First-principles data

r²SCAN gives amorphous hafnium tantalum zirconium lanthanum oxide (Ta/(Hf+Ta+Zr+La) = 0.26, Zr/(Hf+Ta+Zr+La) = 0.16, La/(Hf+Ta+Zr+La) = 0.13) (remark: a learned potential made the glass) a DC dielectric constant of 20.272.

r²SCAN gives amorphous silicon boron oxide (B/(Si+B) = 0.4) (remark: a learned potential made the glass) a DC dielectric constant of 3.634.